| Formula | Symmetry | Method | Largest lasting moment of a d shell in the paramagnet [μB] | Largest instantaneous moment of a d shell [μB] |
|---|---|---|---|---|
| CsNbS2 | P-6m2 | PBEsol+DMFT | 0.046 | 1.670 |